{"compound": "Zn₃Ta₂O₈", "space_group": "C2/c", "system": "temperature: 600 K", "method": "r2SCAN", "size of cubic forces relative to harmonic forces in per cent for classical thermal motion": 24, "four-phonon percentage of the total scattering rate of heat-carrying phonons": 14, "wave-like tunneling share of κL in percent": 21}
{"compound": "La₂SiO₄(CN₂)", "space_group": "P2₁/c", "system": "temperature: 300 K", "method": "r2SCAN", "size of cubic forces relative to harmonic forces in per cent for classical thermal motion": 15, "four-phonon percentage of the total scattering rate of heat-carrying phonons": 14, "wave-like tunneling share of κL in percent": 35}
{"compound": "SrCo2(AsO4)2", "space_group": "P-1", "system": "at 300 K", "method": "r2SCAN+U", "size of cubic forces relative to harmonic forces in per cent for classical thermal motion": 16, "four-phonon percentage of the total scattering rate of heat-carrying phonons": 21, "wave-like tunneling share of κL in percent": 32}
{"compound": "Mg₆MnVO₈", "space_group": "P4/mmm", "system": "temperature: 600 K", "method": "r2SCAN+U", "size of cubic forces relative to harmonic forces in per cent for classical thermal motion": 19, "four-phonon percentage of the total scattering rate of heat-carrying phonons": 14}
{"compound": "CaGeSeO₆", "space_group": "P3̄1c", "system": "temperature: 600 K", "method": "r2SCAN", "size of cubic forces relative to harmonic forces in per cent for classical thermal motion": 16, "four-phonon percentage of the total scattering rate of heat-carrying phonons": 6, "wave-like tunneling share of κL in percent": 8}
{"compound": "PtGeSeS₂", "space_group": "C2/m", "system": "temperature: 600 K", "method": "r2SCAN+rVV10", "size of cubic forces relative to harmonic forces in per cent for classical thermal motion": 23, "four-phonon percentage of the total scattering rate of heat-carrying phonons": 17, "wave-like tunneling share of κL in percent": 1}
{"compound": "half-Heusler TaPtGa", "system": "temperature: 300 K", "method": "r2SCAN", "size of cubic forces relative to harmonic forces in per cent for classical thermal motion": 13, "four-phonon percentage of the total scattering rate of heat-carrying phonons": 5, "wave-like tunneling share of κL in percent": 1}
{"compound": "Ag₂B₂SeS₃", "space_group": "C2", "system": "temperature: 300 K", "method": "r2SCAN", "size of cubic forces relative to harmonic forces in per cent for classical thermal motion": 17, "four-phonon percentage of the total scattering rate of heat-carrying phonons": 26, "wave-like tunneling share of κL in percent": 13}
{"compound": "actinium chloride", "space_group": "P6₃/m", "system": "temperature: 300 K", "method": "r2SCAN+rVV10", "size of cubic forces relative to harmonic forces in per cent for classical thermal motion": 18, "four-phonon percentage of the total scattering rate of heat-carrying phonons": 5, "wave-like tunneling share of κL in percent": 5}
{"compound": "monoclinic samarium oxymolybdate", "system": "temperature: 300 K", "method": "r2SCAN", "size of cubic forces relative to harmonic forces in per cent for classical thermal motion": 14, "four-phonon percentage of the total scattering rate of heat-carrying phonons": 5, "wave-like tunneling share of κL in percent": 19}
{"compound": "buetschliite (K₂Ca(CO₃)₂)", "system": "temperature: 300 K", "method": "r2SCAN", "size of cubic forces relative to harmonic forces in per cent for classical thermal motion": 14}
{"compound": "PbSb2O6-type calcium metaantimonate", "space_group": "P3̄1m", "system": "temperature: 300 K", "method": "r2SCAN", "size of cubic forces relative to harmonic forces in per cent for classical thermal motion": 13, "four-phonon percentage of the total scattering rate of heat-carrying phonons": 4, "wave-like tunneling share of κL in percent": 2}
{"compound": "ScWF₆", "space_group": "R3̄", "system": "temperature: 300 K", "method": "r2SCAN+U", "size of cubic forces relative to harmonic forces in per cent for classical thermal motion": 21, "four-phonon percentage of the total scattering rate of heat-carrying phonons": 16, "wave-like tunneling share of κL in percent": 8}
{"compound": "Na₄UO₅", "space_group": "I4/m", "system": "temperature: 600 K", "method": "r2SCAN", "size of cubic forces relative to harmonic forces in per cent for classical thermal motion": 24, "four-phonon percentage of the total scattering rate of heat-carrying phonons": 24, "wave-like tunneling share of κL in percent": 18}
{"compound": "Ca₆HfO₈", "space_group": "Fm3̄m", "system": "temperature: 300 K", "method": "r2SCAN", "size of cubic forces relative to harmonic forces in per cent for classical thermal motion": 15, "four-phonon percentage of the total scattering rate of heat-carrying phonons": 4, "wave-like tunneling share of κL in percent": 5}
{"compound": "Ge2TeS2", "space_group": "Cc", "system": "at 300 K", "method": "r2SCAN+rVV10", "size of cubic forces relative to harmonic forces in per cent for classical thermal motion": 18, "four-phonon percentage of the total scattering rate of heat-carrying phonons": 22, "wave-like tunneling share of κL in percent": 14}
{"compound": "NASICON-type KHf₂(PO₄)₃", "system": "temperature: 300 K", "method": "r2SCAN", "size of cubic forces relative to harmonic forces in per cent for classical thermal motion": 13}
{"compound": "FeGaIrO₆", "space_group": "P3̄1c", "system": "temperature: 300 K", "method": "r2SCAN+U", "size of cubic forces relative to harmonic forces in per cent for classical thermal motion": 14, "four-phonon percentage of the total scattering rate of heat-carrying phonons": 4, "wave-like tunneling share of κL in percent": 5}
{"compound": "ordered Mg₀.₂Cd₀.₈Te", "space_group": "I4̄m2", "system": "temperature: 300 K", "method": "r2SCAN+rVV10", "size of cubic forces relative to harmonic forces in per cent for classical thermal motion": 24, "four-phonon percentage of the total scattering rate of heat-carrying phonons": 32, "wave-like tunneling share of κL in percent": 3}
{"compound": "Ba3ScRhO6", "space_group": "R-3c", "system": "at 300 K", "method": "r2SCAN", "size of cubic forces relative to harmonic forces in per cent for classical thermal motion": 15, "four-phonon percentage of the total scattering rate of heat-carrying phonons": 4, "wave-like tunneling share of κL in percent": 6}
{"compound": "CuAl5Se8", "space_group": "P-42m", "system": "at 600 K", "method": "r2SCAN", "size of cubic forces relative to harmonic forces in per cent for classical thermal motion": 25, "four-phonon percentage of the total scattering rate of heat-carrying phonons": 18, "wave-like tunneling share of κL in percent": 7}
{"compound": "LaSiF₇", "space_group": "P2₁/c", "system": "temperature: 300 K", "method": "r2SCAN", "size of cubic forces relative to harmonic forces in per cent for classical thermal motion": 14, "four-phonon percentage of the total scattering rate of heat-carrying phonons": 21, "wave-like tunneling share of κL in percent": 24}
{"compound": "PbCuP2O7", "space_group": "P21/c", "system": "at 600 K", "method": "r2SCAN", "size of cubic forces relative to harmonic forces in per cent for classical thermal motion": 20, "four-phonon percentage of the total scattering rate of heat-carrying phonons": 19, "wave-like tunneling share of κL in percent": 59}
{"compound": "Cu2GaAlSe4", "space_group": "I-42m", "system": "at 300 K", "method": "r2SCAN", "size of cubic forces relative to harmonic forces in per cent for classical thermal motion": 21, "four-phonon percentage of the total scattering rate of heat-carrying phonons": 16, "wave-like tunneling share of κL in percent": 2}
{"compound": "hafnium trisulfide", "space_group": "P2₁/m", "system": "temperature: 300 K", "method": "r2SCAN+rVV10", "size of cubic forces relative to harmonic forces in per cent for classical thermal motion": 16, "four-phonon percentage of the total scattering rate of heat-carrying phonons": 9, "wave-like tunneling share of κL in percent": 1}
{"compound": "zinc sulphide", "space_group": "P3m1", "system": "temperature: 600 K", "method": "r2SCAN", "size of cubic forces relative to harmonic forces in per cent for classical thermal motion": 29, "four-phonon percentage of the total scattering rate of heat-carrying phonons": 31, "wave-like tunneling share of κL in percent": 4}
{"compound": "Sr₂MnO₃F", "space_group": "P4/nmm", "system": "temperature: 300 K", "method": "r2SCAN+U", "size of cubic forces relative to harmonic forces in per cent for classical thermal motion": 16, "four-phonon percentage of the total scattering rate of heat-carrying phonons": 18, "wave-like tunneling share of κL in percent": 16}
{"compound": "MgTeO₄", "space_group": "P2₁/c", "system": "temperature: 600 K", "method": "r2SCAN", "size of cubic forces relative to harmonic forces in per cent for classical thermal motion": 18, "four-phonon percentage of the total scattering rate of heat-carrying phonons": 7, "wave-like tunneling share of κL in percent": 5}
{"compound": "W3MoSe8", "space_group": "P-6m2", "system": "at 300 K", "method": "r2SCAN+rVV10", "size of cubic forces relative to harmonic forces in per cent for classical thermal motion": 12, "four-phonon percentage of the total scattering rate of heat-carrying phonons": 2, "wave-like tunneling share of κL in percent": 0.00}
{"compound": "Gd₂GeI₂", "space_group": "P3̄m1", "system": "temperature: 300 K", "method": "r2SCAN+rVV10", "size of cubic forces relative to harmonic forces in per cent for classical thermal motion": 20, "four-phonon percentage of the total scattering rate of heat-carrying phonons": 9, "wave-like tunneling share of κL in percent": 1}
{"compound": "Ba₃SmInS₆", "space_group": "R3̄c", "system": "temperature: 300 K", "method": "r2SCAN+rVV10", "size of cubic forces relative to harmonic forces in per cent for classical thermal motion": 18, "four-phonon percentage of the total scattering rate of heat-carrying phonons": 4, "wave-like tunneling share of κL in percent": 12}
{"compound": "BaZnOSe", "space_group": "Cmcm", "system": "temperature: 300 K", "method": "r2SCAN", "size of cubic forces relative to harmonic forces in per cent for classical thermal motion": 22, "four-phonon percentage of the total scattering rate of heat-carrying phonons": 19, "wave-like tunneling share of κL in percent": 10}